Computed values

- Cd2SeS (space group P-4m2), N on S's site, in the growth that favours it most: r²SCAN+rVV10 with HSE06 band edges ΔE$_f$(q = +2) with the Fermi energy at the VBM 3.19 eV, ΔE$_f$(q = 0) with the Fermi energy at the VBM 3.40 eV, ΔE$_f$(q = -1) with the Fermi energy at the VBM 3.88 eV